Computed values

[r2SCAN] orthorhombic Gd2MgO4 (Pbam): magnetic moment = 0.00 μB/formula unit
[BEEF-vdW] orthorhombic Fe4Co (Fmmm): magnetic moment = 11.73 μB/formula unit
[r2SCAN+U+rVV10] CaMnInO4 (Imma): magnetic moment = 0.00 μB/formula unit
[HSEsol] CsAgZnTiS4 (P2): magnetic moment = 0.00 μB/formula unit
[r2SCAN] tetragonal Ba3Zr2O7 (I4/mmm): magnetic moment = 0.00 μB/formula unit
[r2SCAN] trigonal Ru2RhCo3 (P3m1) (remark: another spin order may be lower): magnetic moment = 5.42 μB/formula unit
[r2SCAN] orthorhombic MnGa3 (Fmmm) (remark: another spin order may be lower): magnetic moment = 3.32 μB/formula unit
[r2SCAN] ZnNiF5 (P21/c): magnetic moment = 0.00 μB/formula unit
[r2SCAN] orthorhombic Na2PdO2 (Immm): magnetic moment = 0.00 μB/formula unit
[r2SCAN] tetragonal Zr2RuO6 (P42/mnm): magnetic moment = 0.00 μB/formula unit
[r2SCAN+U] triclinic V5W(PO4)6 (P1): magnetic moment = 1.00 μB/formula unit
[r2SCAN+rVV10] K2PtCl6-type thallium zirconium chloride: magnetic moment = 0.00 μB/formula unit
[LDA] Ti2NiAl3 (P63/mmc) (remark: doubtful): magnetic moment = 0.00 μB/formula unit
[r2SCAN] orthorhombic KRh(CN)2 (Cmcm): magnetic moment = 0.00 μB/formula unit
[LDA] tetragonal Sc3TiIn4 (I4/mmm) (remark: another spin order may be lower): magnetic moment = 0.64 μB/formula unit
[r2SCAN] Er2Re2BeSi3 (Cmcm) (remark: 4f moments left out): magnetic moment = 0.00 μB/formula unit